| crystal | symmetry | method | result |
|---|---|---|---|
| Li-Nb-Ir-Ga compound LiNb3Ir3Ga3 | Imm2, no. 44 | DFT-r2SCAN | unit cell volume (Z = 2) 331.8 Å³ |
| PdPtTe4 (palladium platinum telluride) | Pca2_1, no. 29 | DFT-r2SCAN | cell volume 589.4 Å³; number of formula units Z 4 |
| NiAg8 | I4/mmm | DFT-PBEsol | unit cell volume (18 atoms) 286.6 Å³; volume per atom 15.92 Å³ |
| WMo2ReSe8 (tungsten molybdenum rhenium selenide) | Pmm2, no. 25 | PBE+D3(BJ) | cell volume V 235.1 Å³; number of atoms in the cell 12 |
| Mg-Y-In compound Mg2Y3In | P-3m1, no. 164 | vdW-DF-cx | volume of the unit cell (Z = 1) 157.9 Å³ |
| Bi2ScAlO6 (bismuth scandium aluminum oxide) | R3, no. 146 | DFT (LDA) | conventional cell volume (hexagonal axes, Z = 3) 356.8 Å³ |
| HgHfF6 (mercury hafnium fluoride) | Fm-3m, no. 225 | DFT-PBEsol | cell volume (32 atoms) 629.3 Å³ |
| Ce-Al compound Ce3Al | P6_3/mmc, no. 194 | optB86b-vdW | cell volume V 199.7 Å³; number of atoms in the cell 8 |
| cotunnite (plumbous chloride) | - | PET-MAD-S 1.6 (machine-learned potential) | volume of the unit cell (Z = 4) 322.0 Å³ |
| GeSi3O8 | P321, no. 150 | SevenNet-0+D3(BJ) (machine-learned potential) | unit cell volume (24 atoms) 389.0 Å³; volume per atom 16.21 Å³ |
| Ti-Ta-Nb compound TiTa6Nb2 | P-3m1, no. 164 | SCAN+rVV10 | unit cell volume (9 atoms) 156.6 Å³ |
| Na5YO4 (sodium yttrium oxide) | Immm, no. 71 | DFT-r2SCAN | volume of the conventional unit cell 285.0 Å³; number of atoms in the cell 20 |
| SrCa2As2 | P-3m1 | PBE0 | conventional cell volume 153.5 Å³; number of formula units Z 1 |
| Ni7Pd2 | P-31m | GAM | cell volume V (Z = 1) 110.9 Å³; volume per atom 12.32 Å³ |
| YThSi2 | C2/c | DFT-r2SCAN | cell volume V 741.8 Å³; number of formula units Z 8 |
| Cs2SrMnI2Br4 | I4/mmm, no. 139 | vdW-DF-cx | unit cell volume 744.9 Å³; number of formula units Z 2 |
| Cd3Hg2S2Te3 | R3m, no. 160 | PET-OMat-S (machine-learned potential) | unit cell volume (hexagonal axes, 30 atoms) 971.4 Å³ |
| Hf-Mo-Tc compound HfMoTc2 | Fm-3m, no. 225 | DFT-r2SCAN | conventional cell volume (Z = 4) 255.2 Å³ |
| CaSnSe2 | R-3m | DFT-HSE06 | cell volume V (hexagonal axes) 325.9 Å³; number of formula units Z 3 |
| Na4CdAs2 (sodium cadmium arsenide) | R-3m, no. 166 | DFT-r2SCAN | unit cell volume (hexagonal axes, Z = 3) 593.8 Å³ |
| GeSi13 | Cm, no. 8 | DFT-r2SCAN | volume of the unit cell (Z = 2) 567.8 Å³ |
| Zr2SeTe3 | Pm, no. 6 | DFT (LDA) | cell volume 329.4 Å³; number of atoms in the cell 12; volume per atom 27.45 Å³ |
| BaIrRhP2 (barium iridium rhodium phosphide) | I-4m2, no. 119 | DFT-PBEsol | unit cell volume 192.7 Å³; number of atoms in the cell 10 |
| Hf3Co3GeSi2 | P-6, no. 174 | DFT-PBEsol | unit cell volume (9 atoms) 127.8 Å³ |
| L12 PdAu3 | Pm-3m | EAM (force field) | volume of the unit cell (Z = 1) 65.57 Å³; volume per atom 16.39 Å³ |
| SnSi7C8 | P3m1, no. 156 | GFN1-xTB (tight binding) | cell volume 184.4 Å³; number of atoms in the cell 16 |
| Cs-K-Ag-Bi compound Cs3KAg2Bi2 | Pm, no. 6 | PBE+D3(BJ) | unit cell volume 318.7 Å³; number of atoms in the cell 8 |
| MgTaN2 (magnesium tantalum nitride) | R-3m, no. 166 | r²SCAN+D3(BJ) | unit cell volume (hexagonal axes, 12 atoms) 122.9 Å³ |
| manganese(III) oxychloride | Pmmn, no. 59 | DFT-PBE | unit cell volume 111.4 Å³; number of formula units Z 2 |
| Nb-Mo-W compound Nb6MoW3 | Amm2, no. 38 | DFT-r2SCAN | unit cell volume 340.4 Å³; number of formula units Z 2 |
| rock-salt lanthanum monophosphide | Fm-3m, no. 225 | DFT-PBE | volume of the conventional unit cell (8 atoms) 221.3 Å³ |
| Ba2BiVO6 (barium bismuth vanadium oxide) | I4/m, no. 87 | DFT-PBE | unit cell volume (20 atoms) 305.4 Å³ |